Computed values

[r²SCAN] orthorhombic NiPtZn₂ [Pmmn]: resistivity times mean free path along worst axis = 14.9 ×10⁻¹⁶ Ω m²
[r²SCAN] hexagonal Y₂Pt₃Al [P6₃/mmc]: resistivity times mean free path along worst axis = 27.0 ×10⁻¹⁶ Ω m²
[r²SCAN] monoclinic Ba₃Ag₃Sn₈ [C2/m]: resistivity times mean free path along worst axis = 81.7 ×10⁻¹⁶ Ω m²
[r²SCAN] hexagonal Ti₂PdAl₃ [P6₃/mmc]: resistivity times mean free path along worst axis = 28.2 ×10⁻¹⁶ Ω m², spin polarisation of current = -10 %
[r²SCAN] tetragonal Ac₂Au₃Al₄Ge [P4̄m2]: resistivity times mean free path along worst axis = 33.1 ×10⁻¹⁶ Ω m²
[r²SCAN] tetragonal Fe₂RuRh₉ [P4/mmm]: resistivity times mean free path along worst axis = 16.8 ×10⁻¹⁶ Ω m²
[r²SCAN] orthorhombic Pd₈Ga₂Al [Immm]: resistivity times mean free path along worst axis = 18.4 ×10⁻¹⁶ Ω m²
[r²SCAN] tetragonal Sc₅Rh₄Sn [P4/mmm]: resistivity times mean free path along worst axis = 22.3 ×10⁻¹⁶ Ω m²
[r²SCAN] orthorhombic FeRh₂B [Pnma]: resistivity times mean free path along worst axis = 26.4 ×10⁻¹⁶ Ω m², spin polarisation of current = 44 %
[r²SCAN] tetragonal Ta₄Nb₄Pd [I4/mmm]: resistivity times mean free path along worst axis = 12.3 ×10⁻¹⁶ Ω m²
[r²SCAN] monoclinic Ca₃AuGe₃ [C2/m]: resistivity times mean free path along worst axis = 120 ×10⁻¹⁶ Ω m²
[r²SCAN] orthorhombic Mg₈Ag₂Al [Imm2]: resistivity times mean free path along worst axis = 18.5 ×10⁻¹⁶ Ω m²
[r²SCAN] rhombohedral Sr₄Rh₉Ga₅ [R3̄m]: resistivity times mean free path along worst axis = 25.2 ×10⁻¹⁶ Ω m²
[r²SCAN] orthorhombic ZrMoP [Pnma]: resistivity times mean free path along worst axis = 16.7 ×10⁻¹⁶ Ω m²
[r²SCAN] monoclinic Sc₄Hf₄Zr [C2/m]: resistivity times mean free path along worst axis = 46.0 ×10⁻¹⁶ Ω m²
[r²SCAN] Ca2In [Pnma]: resistivity times mean free path along worst axis = 62.3 ×10⁻¹⁶ Ω m²
[r²SCAN] hexagonal Zr₂Fe₃Ge [P6₃/mmc]: resistivity times mean free path along worst axis = 27.4 ×10⁻¹⁶ Ω m², spin polarisation of current = 14 %
[r²SCAN] BaFeNiAs2 [I-4m2]: resistivity times mean free path along worst axis = 54.4 ×10⁻¹⁶ Ω m²
[r²SCAN] monoclinic Sr₂Co₂P₂N [C2/m]: resistivity times mean free path along worst axis = 224 ×10⁻¹⁶ Ω m²
[r²SCAN] tetragonal Sc₃Au₅ [P4/mmm]: resistivity times mean free path along worst axis = 18.0 ×10⁻¹⁶ Ω m²
[r²SCAN] orthorhombic CaCu₁₀Ag [Pmmm]: resistivity times mean free path along worst axis = 15.3 ×10⁻¹⁶ Ω m²
[r²SCAN] hexagonal V₄ZnInC₂ [P6̄m2]: resistivity times mean free path along worst axis = 25.8 ×10⁻¹⁶ Ω m²
[r²SCAN] LaPt3 [R-3m]: resistivity times mean free path along worst axis = 28.7 ×10⁻¹⁶ Ω m²
[r²SCAN] orthorhombic ScMn₁₀Si₂ [Cmcm]: resistivity times mean free path along worst axis = 52.7 ×10⁻¹⁶ Ω m², spin polarisation of current = 8 %